First-principles data

Within HSE06, V4O7F5 (P1, triclinic) is found to have a calculated smallest direct band-gap energy E_g,dir of 2.53 eV.
Within HSE06, Cd2SeS (I-42d, tetragonal) is found to have a calculated smallest direct band-gap energy E_g,dir of 1.79 eV.
Within HSE06, Na3CeF7 (Cm, monoclinic) is found to have a calculated smallest direct band-gap energy E_g,dir of 5.13 eV, a calculated E_g^SOC of 5.00 eV and a calculated min. direct gap (incl. SOC) of 5.00 eV.
WMo3S8 (P63/mmc, hexagonal) was studied in HSE06+D3, where its calculated smallest direct band-gap energy E_g,dir equals 1.95 eV, its D_calc equals 6.04 g cm⁻³ and its formation energy with respect to competing phases equals 0 meV/atom.
Within HSE06, K2VOF5 (Cm, monoclinic) is found to have a calculated smallest direct band-gap energy E_g,dir of 4.98 eV and a calculated E_g^SOC of 4.96 eV.
Within HSE06, Sr3GeH2 (Cmcm, orthorhombic) is found to have a calculated smallest direct band-gap energy E_g,dir of 0.77 eV and a calculated E_g^SOC of 0.76 eV.
CuSbAs2 (I-42d) was studied in HSE06+D3, where its calculated smallest direct band-gap energy E_g,dir equals 0.06 eV, its D_calc equals 6.02 g cm⁻³ and its formation energy with respect to competing phases equals 145 meV/atom.
Na2NdDyS4 (P2/m, monoclinic) was studied in r2SCAN (remark: 4f levels left out), where its calculated smallest direct band-gap energy E_g,dir equals 2.57 eV.
ZnTiF6 (R-3, rhombohedral) was studied in HSE06, where its calculated smallest direct band-gap energy E_g,dir equals 6.58 eV and its calculated E_g^SOC equals 6.54 eV.
CsCu(SO4)2 (C2/m, monoclinic) was studied in HSE06, where its calculated smallest direct band-gap energy E_g,dir equals 1.89 eV.
Within HSE06, LiSr2US5 (Cmc21) is found to have a calculated smallest direct band-gap energy E_g,dir of 2.12 eV.
Within HSE06, Al2WO6 (P42/mnm, tetragonal) is found to have a calculated smallest direct band-gap energy E_g,dir of 3.05 eV and a calculated E_g^SOC of 3.05 eV.
Within HSE06, Ca2MnVO7 (Cm) is found to have a calculated smallest direct band-gap energy E_g,dir of 3.38 eV.
MnPtO4 (I41md, tetragonal) was studied in HSE06, where its calculated smallest direct band-gap energy E_g,dir equals 1.57 eV.
Within r2SCAN, YTaRh2Sb2 (Pmn21, orthorhombic) is found to have a calculated smallest direct band-gap energy E_g,dir of 1.12 eV and a calculated E_g^SOC of 0.85 eV.
Within r2SCAN, AuScSnSeS2 (Cmcm, orthorhombic) is found to have a calculated smallest direct band-gap energy E_g,dir of 1.29 eV and a calculated E_g^SOC of 0.39 eV.